Simulation summary

At the DFT-r2SCAN level, ordered Ga0.7Al0.3 in P-1, No. 2 shows a bulk modulus of 64 GPa.
According to DFT-r2SCAN, Sc8PSe3S3 in R-3m, No. 166 has a bulk modulus of 86 GPa.
According to PET-OMat-S (machine-learned potential), infinite-layer NiSrO2 has a bulk modulus of 96 GPa.
According to DFT-r2SCAN, Zr3Ni4Ge2Si2 in Immm has a bulk modulus of 173 GPa.
According to DFT-r2SCAN, YPd2In in I4/mmm has a bulk modulus of 112 GPa.
At the DFT-PBEsol level, In3LuC6N12 in R3, No. 146 shows a bulk modulus of 80 GPa.
At the DFT-PBEsol level, ZrTa2N2 in P63/mmc shows a bulk modulus of 285 GPa.
At the DFT-PBEsol level, Ag2Ni3As in R-3m shows a bulk modulus of 165 GPa.